Simulation summary

Calculations on p-type carriers in orthorhombic ordered In₁.₅Ga₀.₅O₃ (Cmc2₁) with r²SCAN + spin-orbit coupling (remark: The undoped crystal's own electrons and holes change the coefficient by 10 μV/K or more up to 10¹⁸ per cm³ at 900 K, and the second set's often at heavier doping and lower temperature too. Those values hang on the gap, and on giving electrons and holes the same relaxation time. r2SCAN usually makes a gap too narrow. HSE06 gives these bands a gap of 2.24 eV) yield a max. power factor/τ (T = 300 K) of 15 ×10¹⁰ W/(m K² s), a max. power factor/τ (T = 600 K) of 23 ×10¹⁰ W/(m K² s) and a max. power factor/τ (T = 900 K) of 32 ×10¹⁰ W/(m K² s).
Calculations on electrons in Ag3HfF7 (Cm) with HSE06 + spin-orbit coupling yield a max. power factor/τ (T = 300 K) of 3.4 ×10¹⁰ W/(m K² s), a max. power factor/τ (T = 600 K) of 9.4 ×10¹⁰ W/(m K² s) and a max. power factor/τ (T = 900 K) of 17 ×10¹⁰ W/(m K² s).
Calculations on electrons as charge carriers in monoclinic CaO₅Te₂ (P2₁/c) with HSE06 + spin-orbit coupling yield a max. power factor/τ (T = 300 K) of 4.2 ×10¹⁰ W/(m K² s), a max. power factor/τ (T = 600 K) of 9.4 ×10¹⁰ W/(m K² s) and a max. power factor/τ (T = 900 K) of 13 ×10¹⁰ W/(m K² s).
Calculations on electrons as charge carriers in orthorhombic Al₄CoPr (Pmma) with r²SCAN + spin-orbit coupling (remark: The undoped crystal's own electrons and holes change the coefficient by 10 μV/K or more up to 10²¹ per cm³ at 300 K, up to 10²¹ at 600 K and up to 10²¹ at 900 K, and the second set's often at heavier doping and lower temperature too. Those values hang on the overlap, and on giving electrons and holes the same relaxation time. In the DFT code and without spin-orbit coupling, HSE06 gives these bands no gap) yield a max. power factor/τ (T = 300 K) of 2.9 ×10¹⁰ W/(m K² s), a max. power factor/τ (T = 600 K) of 5.3 ×10¹⁰ W/(m K² s) and a max. power factor/τ (T = 900 K) of 4.9 ×10¹⁰ W/(m K² s).
Calculations on electrons as charge carriers in monoclinic Al₄O₁₁Y₄ (Pm) with r²SCAN + spin-orbit coupling yield a max. power factor/τ (T = 300 K) of 7.1 ×10¹⁰ W/(m K² s), a max. power factor/τ (T = 600 K) of 14 ×10¹⁰ W/(m K² s) and a max. power factor/τ (T = 900 K) of 18 ×10¹⁰ W/(m K² s).
With r²SCAN + spin-orbit coupling, we obtain for electrons as charge carriers in orthorhombic Cu₂GeS₂Se₂Zn (Fmm2) (remark: The undoped crystal's own electrons and holes change the coefficient by 10 μV/K or more up to 10¹⁸ per cm³ at 600 K and up to 10¹⁹ at 900 K, and the second set's often at heavier doping and lower temperature too. Those values hang on the gap, and on giving electrons and holes the same relaxation time. r2SCAN usually makes a gap too narrow. HSE06 gives these bands a gap of 1.13 eV) a max. power factor/τ (T = 300 K) of 3.7 ×10¹⁰ W/(m K² s), a max. power factor/τ (T = 600 K) of 13 ×10¹⁰ W/(m K² s) and a max. power factor/τ (T = 900 K) of 24 ×10¹⁰ W/(m K² s).
With r²SCAN + spin-orbit coupling, we obtain for p-type carriers in monoclinic InSbSe₄ (P2/m) (remark: The undoped crystal's own electrons and holes change the coefficient by 10 μV/K or more up to 10²⁰ per cm³ at 300 K, up to 10²¹ at 600 K and up to 10²¹ at 900 K, and the second set's often at heavier doping and lower temperature too. Those values, of which some even have their sign reversed, hang on the overlap, and on giving electrons and holes the same relaxation time. r2SCAN can close a real gap. HSE06 gives these bands a gap of 0.11 eV) a max. power factor/τ (T = 300 K) of 6.4 ×10¹⁰ W/(m K² s), a max. power factor/τ (T = 600 K) of 14 ×10¹⁰ W/(m K² s) and a max. power factor/τ (T = 900 K) of 16 ×10¹⁰ W/(m K² s).
With r²SCAN + spin-orbit coupling, we obtain for holes in Li4P4O8N4H4·4H2O (P-1) (remark: The holes are so heavy that they may hop rather than move in bands, which the calculation assumes) a max. power factor/τ (T = 300 K) of 1.2 ×10¹⁰ W/(m K² s), a max. power factor/τ (T = 600 K) of 0.66 ×10¹⁰ W/(m K² s) and a max. power factor/τ (T = 900 K) of 0.45 ×10¹⁰ W/(m K² s).
With r²SCAN + spin-orbit coupling, we obtain for holes in Ge (P43212) (remark: The undoped crystal's own electrons and holes change the coefficient by 10 μV/K or more up to 10¹⁸ per cm³ at 600 K and up to 10¹⁹ at 900 K, and the second set's often at heavier doping and lower temperature too. Those values hang on the gap, and on giving electrons and holes the same relaxation time. r2SCAN usually makes a gap too narrow. HSE06 gives these bands a gap of 0.93 eV) a max. power factor/τ (T = 300 K) of 21 ×10¹⁰ W/(m K² s), a max. power factor/τ (T = 600 K) of 56 ×10¹⁰ W/(m K² s) and a max. power factor/τ (T = 900 K) of 86 ×10¹⁰ W/(m K² s).
Calculations on electrons as charge carriers in Cs₃HO₈Se₂ phase III with HSE06 + spin-orbit coupling yield a max. power factor/τ (T = 300 K) of 2.9 ×10¹⁰ W/(m K² s), a max. power factor/τ (T = 600 K) of 8.0 ×10¹⁰ W/(m K² s) and a max. power factor/τ (T = 900 K) of 14 ×10¹⁰ W/(m K² s).
Calculations on electrons as charge carriers in orthorhombic Ba₂InS₅Sc (Cmc2₁) with r²SCAN + spin-orbit coupling yield a max. power factor/τ (T = 300 K) of 4.7 ×10¹⁰ W/(m K² s), a max. power factor/τ (T = 600 K) of 13 ×10¹⁰ W/(m K² s) and a max. power factor/τ (T = 900 K) of 21 ×10¹⁰ W/(m K² s).
Calculations on holes in Ba4PdO6 (R-3c) with HSE06 + spin-orbit coupling yield a max. power factor/τ (T = 300 K) of 4.5 ×10¹⁰ W/(m K² s), a max. power factor/τ (T = 600 K) of 12 ×10¹⁰ W/(m K² s) and a max. power factor/τ (T = 900 K) of 19 ×10¹⁰ W/(m K² s).
With r²SCAN + spin-orbit coupling, we obtain for electrons as charge carriers in monoclinic AgCa₂ScTe₄ (P2/m) (remark: The undoped crystal's own electrons and holes change the coefficient by 10 μV/K or more up to 10¹⁹ per cm³ at 600 K and up to 10²⁰ at 900 K, and the second set's often at heavier doping and lower temperature too. Those values hang on the gap, and on giving electrons and holes the same relaxation time. r2SCAN usually makes a gap too narrow. HSE06 gives these bands a gap of 0.77 eV) a max. power factor/τ (T = 300 K) of 8.4 ×10¹⁰ W/(m K² s), a max. power factor/τ (T = 600 K) of 16 ×10¹⁰ W/(m K² s) and a max. power factor/τ (T = 900 K) of 23 ×10¹⁰ W/(m K² s).
With r²SCAN + spin-orbit coupling, we obtain for p-type carriers in monoclinic Li₂BeH₄ (lithium tetrahydroberyllate) (P2₁/c) a max. power factor/τ (T = 300 K) of 17 ×10¹⁰ W/(m K² s), a max. power factor/τ (T = 600 K) of 29 ×10¹⁰ W/(m K² s) and a max. power factor/τ (T = 900 K) of 33 ×10¹⁰ W/(m K² s).
Calculations on p-type carriers in tetragonal BaGe₂Mg₂ (I4/mmm) with r²SCAN + spin-orbit coupling (remark: The undoped crystal's own electrons and holes change the coefficient by 10 μV/K or more up to 10²⁰ per cm³ at 300 K, up to 10²¹ at 600 K and up to 10²¹ at 900 K, and the second set's often at heavier doping and lower temperature too. Those values, of which some even have their sign reversed, hang on the overlap, and on giving electrons and holes the same relaxation time. r2SCAN can close a real gap. HSE06 gives these bands no gap) yield a max. power factor/τ (T = 300 K) of 0.97 ×10¹⁰ W/(m K² s), a max. power factor/τ (T = 600 K) of 3.9 ×10¹⁰ W/(m K² s) and a max. power factor/τ (T = 900 K) of 4.5 ×10¹⁰ W/(m K² s).
Calculations on holes in Ba2AuInO4 (P4/mmm) with HSE06 + spin-orbit coupling yield a max. power factor/τ (T = 600 K) of 13 ×10¹⁰ W/(m K² s) and a max. power factor/τ (T = 900 K) of 24 ×10¹⁰ W/(m K² s).
Calculations on holes in CuSbF6 (Fm-3m) with r²SCAN + spin-orbit coupling (remark: The undoped crystal's own electrons and holes change the coefficient by 10 μV/K or more up to 10²¹ per cm³ at 300 K, up to 10²¹ at 600 K and up to 10²¹ at 900 K, and the second set's often at heavier doping and lower temperature too. Those values, of which some even have their sign reversed, hang on the overlap, and on giving electrons and holes the same relaxation time. r2SCAN can close a real gap. HSE06 gives these bands a gap of 0.42 eV) yield a max. power factor/τ (T = 300 K) of 6.7 ×10¹⁰ W/(m K² s) and a max. power factor/τ (T = 600 K) of 1.2 ×10¹⁰ W/(m K² s).
Calculations on electrons as charge carriers in triclinic BiO₁₁Sr₂V₃ (P1̄) with HSE06 + spin-orbit coupling (remark: The electrons are so heavy that they may hop rather than move in bands, which the calculation assumes) yield a max. power factor/τ (T = 300 K) of 9.9 ×10¹⁰ W/(m K² s), a max. power factor/τ (T = 600 K) of 13 ×10¹⁰ W/(m K² s) and a max. power factor/τ (T = 900 K) of 12 ×10¹⁰ W/(m K² s).
With r²SCAN + spin-orbit coupling, we obtain for p-type carriers in orthorhombic PbSe (lead selenide) (Cmcm) (remark: The undoped crystal's own electrons and holes change the coefficient by 10 μV/K or more up to 10¹⁹ per cm³ at 900 K, and the second set's often at heavier doping and lower temperature too. Those values hang on the gap, and on giving electrons and holes the same relaxation time. r2SCAN usually makes a gap too narrow. HSE06 gives these bands a gap of 0.88 eV) a max. power factor/τ (T = 300 K) of 21 ×10¹⁰ W/(m K² s), a max. power factor/τ (T = 600 K) of 52 ×10¹⁰ W/(m K² s) and a max. power factor/τ (T = 900 K) of 97 ×10¹⁰ W/(m K² s).
Calculations on electrons as charge carriers in monoclinic Ba₂GeSe₄ (P2₁/m) with r²SCAN + spin-orbit coupling yield a max. power factor/τ (T = 300 K) of 5.6 ×10¹⁰ W/(m K² s), a max. power factor/τ (T = 600 K) of 13 ×10¹⁰ W/(m K² s) and a max. power factor/τ (T = 900 K) of 18 ×10¹⁰ W/(m K² s).
With r²SCAN + spin-orbit coupling, we obtain for electrons as charge carriers in tetragonal ClLaTe (P4/nmm) (remark: The undoped crystal's own electrons and holes change the coefficient by 10 μV/K or more up to 10¹⁸ per cm³ at 900 K, and the second set's often at heavier doping and lower temperature too. Those values hang on the gap, and on giving electrons and holes the same relaxation time. r2SCAN usually makes a gap too narrow. HSE06 gives these bands a gap of 0.89 eV) a max. power factor/τ (T = 300 K) of 3.1 ×10¹⁰ W/(m K² s), a max. power factor/τ (T = 600 K) of 8.3 ×10¹⁰ W/(m K² s) and a max. power factor/τ (T = 900 K) of 14 ×10¹⁰ W/(m K² s).
Calculations on electrons as charge carriers in chalcopyrite cadmium germanium phosphide with HSE06 + spin-orbit coupling yield a maximum S²σ/τ at 300 K for abs(S) ≥ 100 μV/K of 1.3 ×10¹⁰ W/(m K² s).
With r²SCAN + spin-orbit coupling, we obtain for p-type carriers in triclinic BiF₅Ge (P1) (remark: The holes are so heavy that they may hop rather than move in bands, which the calculation assumes) a max. power factor/τ (T = 300 K) of 8.6 ×10¹⁰ W/(m K² s), a max. power factor/τ (T = 600 K) of 11 ×10¹⁰ W/(m K² s) and a max. power factor/τ (T = 900 K) of 11 ×10¹⁰ W/(m K² s).
Calculations on p-type carriers in tetragonal Bi₂Ca₄O (I4/mmm) with HSE06 + spin-orbit coupling yield a max. power factor/τ (T = 300 K) of 4.1 ×10¹⁰ W/(m K² s), a max. power factor/τ (T = 600 K) of 11 ×10¹⁰ W/(m K² s) and a max. power factor/τ (T = 900 K) of 19 ×10¹⁰ W/(m K² s).